Ti2GeH [No. 140] / r²SCAN / cell volume 200.0 Å³ / number of formula units Z 4
PbZrO3 [R-3] / GGA-PBEsol (remark: doubtful: it relaxed to a cell whose proportions differ from the given one's by over 8%) / unit cell volume (hexagonal axes) 482.2 Å³ / number of atoms in the cell 30
zircon-type HfSiO4 / GGA-PBEsol / unit cell volume 256.6 Å³ / number of formula units Z 4
Pb3Pa2Se8 [No. 12] / r2SCAN+rVV10 / conventional cell volume 817.2 Å³ / number of formula units Z 2
ordered CdS0.6Te0.4 [No. 119] / PET-OMat-S (machine-learned potential) / conventional cell volume (20 atoms) 598.2 Å³
NiAl12 [No. 204] / r²SCAN / unit-cell volume 412.7 Å³ / number of atoms in the cell 26
In6WO12 [No. 148] / MACE-MPA-0 (machine-learned potential) / unit cell volume (hexagonal axes, Z = 3) 733.9 Å³
Pb2SnS3 [No. 71] / GGA-PBEsol / conventional cell volume (12 atoms) 299.8 Å³
Sr2Pd2In [No. 15] / GGA-PBEsol / unit cell volume 498.3 Å³ / number of atoms in the cell 20
Au6In5GeSe12 [No. 1] / r²SCAN / volume of the conventional unit cell (Z = 2) 1368 Å³
LiCu2As [No. 225] / GGA-PBEsol / unit cell volume 202.6 Å³ / number of atoms in the cell 16 / volume per atom 12.66 Å³
CoFe2 [Fmmm] / GGA-PBE / cell volume V (12 atoms) 138.4 Å³ / volume per atom 11.54 Å³
B2 RuZr [No. 221] / PET-OMat-S (machine-learned potential) / conventional cell volume (Z = 1) 34.99 Å³
YGaGe [No. 194] / r²SCAN / unit cell volume 247.1 Å³ / number of atoms in the cell 12 / volume per atom 20.59 Å³
Li3NbO4 [No. 139] / r²SCAN / conventional cell volume 142.6 Å³ / number of formula units Z 2 / volume per atom 8.910 Å³
La8RuAg2 [No. 12] / r²SCAN / unit cell volume 693.9 Å³ / number of atoms in the cell 22
CaZn4Se5 [No. 119] / PET-MAD-S 1.6 (machine-learned potential) / unit cell volume (Z = 2) 497.8 Å³ / volume per atom 24.89 Å³
BaSr2CdFe2O6 [Cm] / GGA-PBE / conventional cell volume 363.7 Å³ / number of formula units Z 2
BaMg3La2 [P4/mmm] / r2SCAN+D3(BJ)-ATM+SOC / unit cell volume (6 atoms) 203.7 Å³
Zn2PBr [No. 156] / PBE+D3(BJ) / volume of the conventional unit cell (4 atoms) 93.68 Å³ / volume per atom 23.42 Å³
CaAl5P3 [No. 6] / r²SCAN / unit cell volume (72 atoms) 1467 Å³ / volume per atom 20.38 Å³
CaMnFeGe2 [No. 67] / r²SCAN / volume of the conventional unit cell 365.8 Å³ / number of atoms in the cell 20
CoTe [P63/mmc] / GGA-PBE / conventional cell volume (4 atoms) 69.97 Å³
Na3Ca3OsO8 [No. 166] / r²SCAN / cell volume (hexagonal axes, Z = 3) 630.9 Å³
Ti12Co14Al33 [No. 166] / r²SCAN / cell volume (hexagonal axes, Z = 3) 2420 Å³
BaPt2InSn [No. 11] / r²SCAN / unit-cell volume (10 atoms) 244.0 Å³
Sr6AlGaO2 [I4/mmm] / PET-OMat-S (machine-learned potential) / volume of the unit cell 552.8 Å³ / number of atoms in the cell 20
W3MoSe4Te4 [No. 8] / MACE-MPA-0+D3(BJ) (machine-learned potential) / volume of the conventional unit cell 542.2 Å³ / number of formula units Z 2
Mg2SO [No. 122] / MACE-MPA-0 (machine-learned potential) / cell volume 560.9 Å³ / number of atoms in the cell 32
SnGe3Si2P8 [No. 6] / GGA-PBEsol / unit cell volume 301.2 Å³ / number of formula units Z 1
ZnGeN2 [No. 156] / GGA-PBEsol / unit cell volume 46.09 Å³ / number of formula units Z 1
Li4InO2 [P3m1] / r²SCAN / cell volume V (14 atoms) 155.0 Å³